Simulation summary

* Au5Sn2Sb2 (C2/m, no. 12), Mössbauer signal from 119Sn nuclei: r2SCAN+rVV10 isomer shift against CaSnO3 or SnO2 (Sn) 2.45 mm/s, quadrupole splitting (Sn) 1.08 mm/s, field gradient Vzz (Sn) -11.9 ×10²¹ V/m², field gradient's asymmetry (Sn) 0.79
* MgAg6Sn (P4/mmm, no. 123), Mössbauer signal from 119Sn nuclei: DFT (r2SCAN) isomer shift against CaSnO3 or SnO2 (Sn) 1.96 mm/s, quadrupole splitting (Sn) 0.10 mm/s, field gradient Vzz (Sn) -1.19 ×10²¹ V/m², field gradient's asymmetry (Sn) 0.00
* BaZn2Sn2 (I4/mmm), 119Sn Mössbauer spectrum: DFT (r2SCAN) isomer shift against CaSnO3 or SnO2 (Sn) 1.90 mm/s, quadrupole splitting (Sn) -0.88 mm/s, field gradient Vzz (Sn) 10.6 ×10²¹ V/m², field gradient's asymmetry (Sn) 0.00
* CaLa2SnO6 (R-3, no. 148), Mössbauer signal from 119Sn nuclei: DFT (r2SCAN) isomer shift against CaSnO3 or SnO2 (Sn) 0.12 mm/s, quadrupole splitting (Sn) 0.08 mm/s, field gradient Vzz (Sn) -0.98 ×10²¹ V/m², field gradient's asymmetry (Sn) 0.00